PdY4O7 (No. 2) / DFT-r2SCAN / conduction-band effective mass: 1.40 m_e
CuAu-ordered GaSb0.5As0.5, arsenic-on-gallium antisite defect / r2SCAN+rVV10 with HSE06 band edges (remark: further charges may be stable) / luminescence band width at 300 K for capture of an electron by the defect with charge +1: 0.22 eV
HgCu2SiTeS3 (No. 8) / r2SCAN with spin–orbit coupling (remark: The undoped crystal's own electrons and holes change the coefficient by 10 μV/K or more up to 10¹⁸ per cm³ at 600 K and up to 10¹⁹ at 900 K, and the second set's often at heavier doping and lower temperature too. Those values, of which some even have their sign reversed, hang on the gap, and on giving electrons and holes the same relaxation time. r2SCAN usually makes a gap too narrow. HSE06 gives these bands a gap of 1.21 eV) / intrinsic σ/τ at 300 K: 0.00011 ×10¹⁸ per Ω m s / intrinsic σ/τ at 600 K: 0.052 ×10¹⁸ per Ω m s / intrinsic σ/τ at 900 K: 0.53 ×10¹⁸ per Ω m s
Al10Ir2La (No. 63) / DFT-r2SCAN / La-site V_zz: 1.77 ×10²¹ V/m² / magnitude of the La quadrupole coupling constant: 8.81 MHz / highest zero-field quadrupole resonance frequency of the La nuclei: 1.86 MHz
Ta2O3(SeO4)2 (R-3m) / r2SCAN+rVV10 / E_f: -1.76 eV atom⁻¹
Pb2PdLaSi (No. 107) / DFT-PBEsol / lowest zone-center optical phonon frequency (negative if imaginary): 60.21 cm⁻¹
Li2MgPd2ZnGa2 (P-4m2) / DFT-r2SCAN / asymmetry parameter of the electric field gradient at Pd: 0.87 / magnitude of the Pd quadrupole coupling constant: 10.2 MHz / highest zero-field quadrupole resonance frequency of the Pd nuclei: 2.76 MHz / Zn-site V_zz: 0.67 ×10²¹ V/m² / asymmetry parameter of the electric field gradient at Zn: 0.00 / magnitude of the Zn quadrupole coupling constant: 1.99 MHz
Mg2ScTaO6 (R3), at 300 K / DFT-r2SCAN / 3rd-order/2nd-order force ratio in percent for thermal displacements with classical statistics: 14 / % of heat-carrying phonon scattering from 4ph processes: 3 / coherences' conductivity κ_C as a percentage of total lattice thermal conductivity: 4
ordered In0.75Al0.25Sb (No. 215) / WC / calculated bandgap energy: 0.00 eV
FeNi3As8 (P2/m) / DFT-r2SCAN / E_f: -0.24 eV atom⁻¹
Zr5Al3C (0001)/HoRh (111) interface / r2SCAN+rVV10 / shortest distance across the interface: 2.54 angstrom
NiPd2Co7 (No. 156) / DFT (LDA) (remark: doubtful: it includes the strain energy of another functional's geometry) / E_f: 0.10 eV atom⁻¹